DFT results

Formula & Space group & Theory & Result \\
\hline
BaHfS3 & P3m1 & PBE & cell volume V (5 atoms) 128.4 Å³ \\
UCr2 & Fd-3m & r²SCAN & cell volume V (Z = 8) 350.8 Å³; volume per atom 14.62 Å³ \\
Bi2SF4 & R-3m & r²SCAN+rVV10 & cell volume V (hexagonal axes, Z = 3) 312.1 Å³; volume per atom 14.86 Å³ \\
In17NbSe27 & P1 & r²SCAN+rVV10 & cell volume V (45 atoms) 1168 Å³ \\